DFT results

DFT-PBEsol gives CdCu2O4Sn (C2/m) a conventional cell volume of 221.4 Å³ and a number of formula units Z of 2.
DFT-PBE predicts that BaO12Pb3Ti4 (I4mm) has a conventional cell volume of 567.6 Å³ and a number of formula units Z of 2.
vdW-DF gives AgCoSn2 (P-3m1) a conventional cell volume of 86.94 Å³, a number of atoms in the cell of 4 and a volume per atom of 21.74 Å³.
MACE-MPA-0 (machine-learned potential) gives MgO2Zn (C2/m) a conventional cell volume of 158.6 Å³, a number of formula units Z of 4 and a volume per atom of 9.910 Å³.
DFT (r2SCAN) predicts that Si2Ti3 (P4/mbm) has a conventional cell volume (Z = 2) of 151.4 Å³.
HISS predicts that AlMgSc (Imma) has a conventional cell volume of 244.1 Å³, a number of formula units Z of 4 and a volume per atom of 20.34 Å³.
DFT (r2SCAN) predicts that SnSrZr2O6 (Cmmm) has a conventional cell volume (20 atoms) of 278.9 Å³ and a volume per atom of 13.94 Å³.
r²SCAN+rVV10 gives NaRbSe3Th (P21/m) a conventional cell volume (Z = 2) of 366.4 Å³ and a volume per atom of 30.53 Å³.
DFT (r2SCAN) predicts that Sc2RhO5 (Cc) has a conventional cell volume (Z = 12) of 1094 Å³ and a volume per atom of 11.40 Å³.
DFT (r2SCAN) gives BHfRu3 (Pm-3m) a conventional cell volume of 68.45 Å³ and a number of formula units Z of 1.
HSE06+D3 gives SbSe2 (C2/m) a conventional cell volume (12 atoms) of 341.5 Å³.
MACE-MPA-0 (machine-learned potential) predicts that OSe4Sr5 (I4/mmm) has a conventional cell volume (Z = 2) of 579.6 Å³ and a volume per atom of 28.98 Å³.
SevenNet-0 (machine-learned potential) gives barium manganese arsenide (BaMn2As2) (I4/mmm) a conventional cell volume of 209.7 Å³ and a number of atoms in the cell of 10.
r²SCAN+rVV10 gives CdMgTe2 (R3m) a conventional cell volume (hexagonal axes) of 407.8 Å³ and a number of formula units Z of 3.
PET-OMat-S (machine-learned potential) predicts that Co2FeRh (Pnma) has a conventional cell volume of 186.9 Å³ and a number of atoms in the cell of 16.
DFT (r2SCAN) predicts that In3La3NiPt2 (P-62m) has a conventional cell volume of 211.1 Å³, a number of atoms in the cell of 9 and a volume per atom of 23.45 Å³.
HSE12+SOC gives HgLiPtV (F-43m) a conventional cell volume (Z = 4) of 238.2 Å³.
vdW-DF3-opt1 predicts that BiO12Y6 (R-3) has a conventional cell volume (hexagonal axes) of 787.8 Å³, a number of atoms in the cell of 57 and a volume per atom of 13.82 Å³.
PBE+D3(BJ) predicts that Al3As2Sb (Imm2) has a conventional cell volume (12 atoms) of 296.9 Å³ and a volume per atom of 24.74 Å³.
PET-MAD-S 1.6 (machine-learned potential) gives AuY2Zn (Fm-3m) a conventional cell volume of 365.0 Å³ and a number of atoms in the cell of 16.
DFT (LDA) gives BiKO2 (C2/c) (remark: doubtful: it relaxed to a cell whose proportions differ from the given one's by over 8%) a conventional cell volume (Z = 4) of 275.7 Å³.
DFT-PBEsol gives NiPPd (P-62m) a conventional cell volume (9 atoms) of 110.1 Å³ and a volume per atom of 12.24 Å³.
HISS predicts that AlBCu2S4 (I-4) has a conventional cell volume of 259.8 Å³ and a number of atoms in the cell of 16.
SevenNet-l3i5 (machine-learned potential) predicts that Ag2CdPd (P4/mmm) has a conventional cell volume of 71.21 Å³ and a number of formula units Z of 1.
DFT (r2SCAN) gives La2CuSn6 (Amm2) a conventional cell volume (Z = 2) of 487.1 Å³.
MEAM (force field) gives CrCo3 (Pm-3m) a conventional cell volume of 44.31 Å³ and a number of formula units Z of 1.
DFT (LDA) gives B2La2N2NiPt (P-4m2) a conventional cell volume (8 atoms) of 105.2 Å³.
MACE-MPA-0 (machine-learned potential) predicts that TiCuAl (Imma) has a conventional cell volume (Z = 4) of 176.8 Å³.
DFT (LDA) predicts that cubic perovskite STO has a conventional cell volume of 57.42 Å³, a number of formula units Z of 1 and a volume per atom of 11.48 Å³.
DFT-PBEsol gives B20 manganese monosilicide a conventional cell volume of 89.36 Å³, a number of atoms in the cell of 8 and a volume per atom of 11.17 Å³.
DFT-PBE gives LaOsSi (P4/nmm) a conventional cell volume of 130.7 Å³, a number of formula units Z of 2 and a volume per atom of 21.79 Å³.
MACE-MPA-0 (machine-learned potential) predicts that Ba6O10SiTi (I-42m) has a conventional cell volume (Z = 2) of 652.1 Å³.